{"formula": "Mo4CoNi3Si4", "sg": "Pm", "xc": "MACE-MPA-0 (machine-learned potential)", "volume of the conventional unit cell [Å³]": 148.9, "number of atoms in the cell": 12, "volume per atom [Å³]": 12.41}
{"formula": "SnSi3", "sg": "Fmm2", "xc": "r²SCAN", "conventional cell volume (16 atoms) [Å³]": 394.8, "volume per atom [Å³]": 24.67}
{"formula": "Fe2 Ge1 Si1", "sg": "P4/mmm, #123", "xc": "r²SCAN", "cell volume (4 atoms) [Å³]": 43.64, "volume per atom [Å³]": 10.91}
{"formula": "Pb3ZnSe2Te2", "sg": "R3m", "xc": "PET-MAD-S 1.6 (machine-learned potential)", "volume of the unit cell (hexagonal axes) [Å³]": 732.2, "number of formula units Z": 3}
{"formula": "zinc-blende InSb", "sg": "F-43m", "xc": "WC", "unit cell volume (8 atoms) [Å³]": 276.6}
{"formula": "Ba3CaMg2", "sg": "P4/mmm", "xc": "MACE-MPA-0 (machine-learned potential)", "volume of the unit cell [Å³]": 266.3, "number of atoms in the cell": 6}
{"formula": "ZnCr5S8", "sg": "I-4m2", "xc": "r²SCAN", "cell volume V [Å³]": 504.3, "number of formula units Z": 2}
{"formula": "Ac2 O2 Se1", "sg": "P-3m1, #164", "xc": "r²SCAN", "unit cell volume [Å³]": 115.8, "number of atoms in the cell": 5}
{"formula": "intermetallic TiCrRu5Ir", "sg": "Amm2, #38", "xc": "r²SCAN", "conventional cell volume [Å³]": 218.3, "number of formula units Z": 2}
{"formula": "LaPr3Ga4O12", "sg": "Pm", "xc": "HSE", "cell volume V (20 atoms) [Å³]": 234.2}
{"formula": "hafnium zirconium nitride Hf3ZrN", "sg": "P2/m, #10", "xc": "r²SCAN+rVV10", "conventional cell volume [Å³]": 184.6, "number of atoms in the cell": 10}
{"formula": "intermetallic Ba6PtBi2", "sg": "Immm, #71", "xc": "r²SCAN+rVV10", "cell volume (Z = 4) [Å³]": 1479}